Computed values

1. MnPd$_{11}$ in Immm, no. 71, ferromagnetic (110) sheets with alternating magnetization: PBEsol calculated density 11.73 g/cm³, mean nearest-neighbour distance 2.706 angstrom